When BaCeAs2 (R-3m) is calculated with r²SCAN+rVV10, the total spin moment per formula unit is 0.00 μB.